DFT results

DFT-r2SCAN run on amorphous Mo70N30 (at.%) (remark: a learned potential made the glass; some cells are partly ordered) finished: density d = 9.08 g/cm^3
DFT-r2SCAN run on BaYTe2 [No. 123] finished: ρ_calc = 5.571 g/cm^3, average nearest-neighbor distance = 3.288 Å, lattice parameter along the a axis = 4.671 Å, c-axis length = 6.576 Å, Y-site bond length averaged over the 6 nearest neighbours = 3.298 Å
DFT-r2SCAN run on WAg2Ni [No. 123] finished: ρ_calc = 12.43 g/cm^3, average nearest-neighbor distance = 2.573 Å, lattice parameter along the a axis = 3.639 Å, c-axis length = 4.622 Å, Ag-site bond length averaged over the 12 nearest neighbours = 2.819 Å
r2SCAN+rVV10 run on SnGeTe2 [No. 11] finished: ρ_calc = 6.11 g/cm^3, formation energy with respect to competing phases = 48 meV per atom, energy of cohesion = 3.26 eV/atom
LAK run on CsRb2Na2SiP3 [No. 64] finished: ρ_calc = 3.08 g/cm^3, formation energy with respect to competing phases = 14 meV per atom
DFT-r2SCAN run on Sr2Pt3AlGe4 [No. 115] finished: ρ_calc = 9.05 g/cm^3
DFT-r2SCAN run on CaLa3Mg5 [No. 129] finished: ρ_calc = 3.51 g/cm^3, formation energy with respect to competing phases = 17 meV per atom, energy of cohesion = 2.61 eV/atom, electronic density of states at the Fermi level N(EF) = 0.83 per eV per atom
r2SCAN+rVV10 run on LaOBr [P4/nmm] finished: ρ_calc = 6.13 g/cm^3, formation energy with respect to competing phases = -182 meV per atom, energy of cohesion = 6.17 eV/atom; vs measured: density 6.11 g/cm³ (PbFCl type, X-ray density from lattice constants, X-ray diffraction)
DFT-r2SCAN run on Pb5SnS3Te3 [No. 156] finished: ρ_calc = 7.497 g/cm^3, average nearest-neighbor distance = 3.087 Å, lattice parameter along the a axis = 4.403 Å, c-axis length = 21.55 Å, Sn-site bond length averaged over the 6 nearest neighbours = 3.059 Å